Task: estimate the r2SCAN+U+rVV10 result for CdMn2I6 (P-31m).
Answer: total spin moment 0.00 μB/formula unit

Task: estimate the r2SCAN meta-GGA result for Zn17Hf18N36 (P3m1).
Answer: magnetic moment 0.00 μB/formula unit

Task: estimate the r2SCAN+rVV10 result for KBePuSe3 (P2_1/m).
Answer: magnetic moment 5.00 μB/formula unit

Task: estimate the HSE06 hybrid DFT result for Mn6Ga5Al (Cmmm) (remark: other calculations of this phase find no net moment).
Answer: total magnetic moment per formula unit 21.12 μB

Q: What does PBE+U give for monoclinic KGdW2O8 (remark: other calculations of this phase find no net moment)?
A: The net moment is 7.00 μB/formula unit.

Task: estimate the HSE06 hybrid DFT result for TiMnAl2 (P4/mmm).
Answer: magnetic moment 4.54 μB/formula unit

Q: What does r2SCANh give for Li2GeTeO6 (R3)?
A: The total magnetic moment per formula unit is 0.00 μB.

Q: What does r2SCAN meta-GGA give for Y2Zr2Cu2O (I4/mmm)?
A: The total spin moment is 0.00 μB/formula unit.

Q: What does r2SCAN meta-GGA give for KYb(BH4)4 (C2/c)?
A: The total magnetic moment is 0.00 μB per formula unit.

Q: What does r2SCAN meta-GGA give for Li2CaSiO4 (Pmc2_1)?
A: The total spin moment is 0.00 μB/formula unit.

Q: What does r2SCAN meta-GGA give for SrCaZnN2 (I4mm)?
A: The M_tot per f.u. is 0.00 Bohr magnetons.

Task: estimate the r2SCAN meta-GGA result for Ni3Fe4Cu (Cmmm) (remark: another spin order may be lower).
Answer: net moment per formula unit 13.57 μB

Q: What does DFT (PBEsol) give for FeTe (P6_3/mmc) (remark: other calculations of this phase find no net moment)?
A: The net moment per formula unit is 1.46 μB.

Task: estimate the r2SCAN+rVV10 result for Ti5Se3S3Cl8 (P3).
Answer: total magnetic moment 0.00 μB/formula unit

Q: What does r2SCAN+rVV10 give for verbeekite (PdSe2)?
A: The net moment per formula unit is 0.00 μB.

Q: What does DFT (PBE) give for Cs2S2O6 (P6_3mc)?
A: The M_tot per f.u. is 0.00 Bohr magnetons.

Q: What does r2SCAN+rVV10 give for KAs3O4Cl2 (P1)?
A: The net moment is 0.00 μB/formula unit.

Q: What does r2SCAN+rVV10 give for Sc2PCl2 (P-3m1)?
A: The total magnetic moment per formula unit is 0.00 μB.

Q: What does r2SCAN+U give for CrGeSbO6 (P4_2nm)?
A: The magnetic moment is 0.00 μB/formula unit.

Task: estimate the r2SCAN+U+rVV10 result for Li2AgMnBr6 (P1).
Answer: magnetic moment 4.0 μB per formula unit

Q: What does PBEsol+U give for NiCr2TiO6 (R3)?
A: The total magnetic moment is 4.0 μB per formula unit.

Task: estimate the HSE06+D3 result for ZrP2O6F2 (P-3m1).
Answer: total magnetic moment per formula unit 0.00 μB

Task: estimate the DFT (PBE) result for Ca2Cd3Pb (P6_3/mmc).
Answer: M_tot per f.u. 0.00 Bohr magnetons

Task: estimate the r2SCAN meta-GGA result for BaMgGa (P4/nmm).
Answer: total magnetic moment per formula unit 0.00 μB